Computed values

- ZnSbF7 (space group Imma): r2SCAN volume of the conventional unit cell (Z = 4) 568.4 Å³
- cubic Sr₂NbGaO₆ (space group Fm-3m, #225): MACE-MPA-0 (machine-learned potential) unit cell volume 511.2 Å³, number of atoms in the cell 40, volume per atom 12.78 Å³
- rhombohedral InAlN₂ (space group R-3m, #166): PET-MAD-S 1.6+D3(BJ) (machine-learned potential) unit cell volume (hexagonal axes) 123.1 Å³, number of formula units Z 3
- tetragonal HfTiIr₄Zn₂ (space group I-4m2, #119): PBEsol unit cell volume 467.3 Å³, number of formula units Z 4
- monoclinic Bi₂Sb₂Se₃Te₃ (space group Cm, #8): PET-OMAD-S+D3(BJ) (machine-learned potential) cell volume V (20 atoms) 561.9 Å³
- trigonal CdHgTe₂ (space group P3m1, #156): PBEsol conventional cell volume 137.8 Å³, number of formula units Z 1, volume per atom 34.45 Å³
- trigonal Hf₂NiCu₃Al₂ (space group P3m1, #156): r2SCAN volume of the conventional unit cell (Z = 1) 117.7 Å³, volume per atom 14.71 Å³
- monoclinic ordered W₀.₇₅Mo₀.₂₅O₃ (space group Cm, #8): r2SCAN unit cell volume (32 atoms) 449.4 Å³, volume per atom 14.04 Å³